| compound | space group | functional | result |
|---|---|---|---|
| CMn2Zn | R-3m, No. 166 | DFT-PBEsol | conventional cell volume (hexagonal axes, 12 atoms) 127.7 Å³ |
| chalcopyrite As2MgSi | - | PET-OMat-S (machine-learned potential) | conventional cell volume 385.8 Å³; number of atoms in the cell 16 |
| B4TbW | Cmmm, No. 65 | DFT-PBE | conventional cell volume (Z = 4) 256.8 Å³ |
| Co2IrNi5 | I4/mmm, No. 139 | PET-OMat-S (machine-learned potential) | conventional cell volume (16 atoms) 182.6 Å³ |